DFT results

Ag1 As1 Na2 in Cmcm, orthorhombic; HSE06+SOC; Seebeck coefficient α at 600 K without doping -451 μV/K; Seebeck coefficient α at 900 K without doping -337 μV/K
Ca3 Ga5 in Cmcm, orthorhombic; r2SCAN+SOC (remark: The undoped crystal's own electrons and holes change the coefficient by 10 μV/K or more up to 10²¹ per cm³ at 300 K, up to 10²¹ at 600 K and up to 10²¹ at 900 K, and the second set's often at heavier doping and lower temperature too. Those values hang on the overlap, and on giving electrons and holes the same relaxation time. r2SCAN can close a real gap. HSE06 gives these bands no gap); c-axis Seebeck coefficient αc (undoped, T = 300 K) 14 μV/K; c-axis Seebeck coefficient αc (undoped, T = 600 K) 28 μV/K; c-axis Seebeck coefficient αc (undoped, T = 900 K) 40 μV/K
Cu2 Se2 Sn1 Te2 Zn1 in Fmm2, orthorhombic; r2SCAN+SOC (remark: The undoped crystal's own electrons and holes change the coefficient by 10 μV/K or more up to 10²⁰ per cm³ at 300 K, up to 10²⁰ at 600 K and up to 10²¹ at 900 K, and the second set's often at heavier doping and lower temperature too. Those values hang on the overlap, and on giving electrons and holes the same relaxation time. r2SCAN can close a real gap. HSE06 gives these bands a gap of 0.19 eV); intrinsic a-axis thermopower at room temperature 36 μV/K; intrinsic a-axis thermopower at 600 K 41 μV/K; intrinsic a-axis thermopower at 900 K 40 μV/K; Sb (undoped, 300 K) -28 μV/K; Sb (undoped, 600 K) -49 μV/K; Sb (undoped, 900 K) -62 μV/K
Hg1 S2 Zn1 in Cm, monoclinic; r2SCAN+SOC (remark: The undoped crystal's own electrons and holes change the coefficient by 10 μV/K or more up to 10¹⁸ per cm³ at 900 K, and the second set's often at heavier doping and lower temperature too. Those values hang on the gap, and on giving electrons and holes the same relaxation time. r2SCAN usually makes a gap too narrow. HSE06 gives these bands a gap of 1.52 eV); Seebeck coefficient α at 600 K without doping -523 μV/K; Seebeck coefficient α at 900 K without doping -348 μV/K
lead diselenide in Pa-3, cubic; HSE06+SOC; Seebeck coefficient α at room temperature without doping -134 μV/K; Seebeck coefficient α at 600 K without doping 19 μV/K; Seebeck coefficient α at 900 K without doping 128 μV/K
As1 Cu1 K2 in Cmcm, orthorhombic; r2SCAN+SOC (remark: The undoped crystal's own electrons and holes change the coefficient by 10 μV/K or more up to 10¹⁸ per cm³ at 900 K, and the second set's often at heavier doping and lower temperature too. Those values hang on the gap, and on giving electrons and holes the same relaxation time. r2SCAN usually makes a gap too narrow. HSE06 gives these bands a gap of 1.87 eV); Seebeck coefficient α at 900 K without doping -670 μV/K
Cd4TeSeS2 in I-42m; HSE06+SOC; intrinsic a-axis thermopower at 900 K -549 μV/K; c-axis Seebeck coefficient αc (undoped, T = 900 K) -650 μV/K
Al1 C1 O1 Sc1 in P6_3mc, hexagonal; r2SCAN+SOC; Seebeck coefficient α at 900 K without doping -154 μV/K
In2Se3 in Imm2; r2SCAN+SOC (remark: The undoped crystal's own electrons and holes change the coefficient by 10 μV/K or more up to 10¹⁸ per cm³ at 600 K and up to 10¹⁹ at 900 K, and the second set's often at heavier doping and lower temperature too. Those values, of which some even have their sign reversed, hang on the gap, and on giving electrons and holes the same relaxation time. r2SCAN usually makes a gap too narrow. HSE06 gives these bands a gap of 1.14 eV); intrinsic a-axis thermopower at 600 K -191 μV/K; intrinsic a-axis thermopower at 900 K -114 μV/K; Sb (undoped, 600 K) -590 μV/K; Sb (undoped, 900 K) -415 μV/K; c-axis Seebeck coefficient αc (undoped, T = 600 K) -492 μV/K; c-axis Seebeck coefficient αc (undoped, T = 900 K) -346 μV/K
Mo2 N6 Sr3 in Imm2, orthorhombic; r2SCAN+SOC (remark: The undoped crystal's own electrons and holes change the coefficient by 10 μV/K or more up to 10¹⁸ per cm³ at 900 K, and the second set's often at heavier doping and lower temperature too. Those values hang on the gap, and on giving electrons and holes the same relaxation time. r2SCAN usually makes a gap too narrow. HSE06 gives these bands a gap of 2.00 eV); Seebeck coefficient α at 900 K without doping -458 μV/K
Au2 Hf1 Te3 in C2/m, monoclinic; r2SCAN+SOC (remark: The undoped crystal's own electrons and holes change the coefficient by 10 μV/K or more up to 10¹⁹ per cm³ at 600 K and up to 10²⁰ at 900 K, and the second set's often at heavier doping and lower temperature too. Those values, of which some even have their sign reversed, hang on the gap, and on giving electrons and holes the same relaxation time. r2SCAN usually makes a gap too narrow. HSE06 gives these bands a gap of 0.71 eV); 300 K undoped thermopower along the axis of third-highest σ -458 μV/K; 600 K undoped thermopower along the axis of third-highest σ -218 μV/K; 900 K undoped thermopower along the axis of third-highest σ -148 μV/K
BaCuAs in P-6m2; r2SCAN+SOC (remark: The undoped crystal's own electrons and holes change the coefficient by 10 μV/K or more up to 10¹⁸ per cm³ at 300 K, up to 10¹⁹ at 600 K and up to 10²⁰ at 900 K, and the second set's often at heavier doping and lower temperature too. Those values hang on the gap, and on giving electrons and holes the same relaxation time. r2SCAN usually makes a gap too narrow. HSE06 gives these bands a gap of 0.55 eV); intrinsic a-axis thermopower at room temperature 200 μV/K; intrinsic a-axis thermopower at 600 K 129 μV/K; intrinsic a-axis thermopower at 900 K 107 μV/K; c-axis Seebeck coefficient αc (undoped, T = 300 K) -41 μV/K; c-axis Seebeck coefficient αc (undoped, T = 600 K) -73 μV/K; c-axis Seebeck coefficient αc (undoped, T = 900 K) -102 μV/K